DFT results

LaSn (#63); r2SCAN; formation energy relative to the convex hull 0.0 meV atom⁻¹; atomisation energy per atom 4.52 eV atom⁻¹; density of states at the Fermi energy 0.72 per eV per atom; γ<sub>bare</sub> 3.42 mJ/(mol K²); mass density 6.63 g/cm³; DFT+SOC formation energy -0.923 eV atom⁻¹
CrAu<sub>2</sub> (#12); r2SCAN; formation energy relative to the convex hull 6 meV atom⁻¹; atomisation energy per atom 3.55 eV atom⁻¹; density of states at the Fermi energy 0.37 per eV per atom; γ<sub>bare</sub> 2.61 mJ/(mol K²); mass density 14.74 g/cm³; DFT+SOC formation energy -0.116 eV atom⁻¹